crystal; space group; case; method; result
SiO2; I-42d; +3% uniaxial strain along [110]; DFT (PBEsol); "energy difference ΔE with respect to the unstrained lattice 2.044 meV/atom; uniaxial stress σ (positive in tension) 1.449 GPa"
orthorhombic TiCuZnIn; Pmmm; -; DFT (r2SCAN); "magnitude of the Cu quadrupole coupling constant 10.2 MHz; highest Cu NQR frequency 5.22 MHz; main component Vzz of the EFG tensor at Zn 3.50 ×10²¹ V/m²; quadrupole asymmetry parameter for zinc 0.44; magnitude of the Zn quadrupole coupling constant 10.3 MHz; highest Zn NQR frequency 2.99 MHz"
In3Ga2As4Sb; R3m; +1% biaxial strain in the (0001) plane; DFT (r2SCAN); "unit-cell parameter a 4.303 angstrom; lattice parameter c 52.19 angstrom; D_calc 5.390 g/cm3; mean NN distance 2.567 angstrom; minimum distance from As to its nearest neighbors 2.455 angstrom; first-shell As bond distance (max.) 2.651 angstrom"
Mg6Cu16Si7; Fm-3m; (311) surface; DFT (r2SCAN); E_surf 1.4 J m-2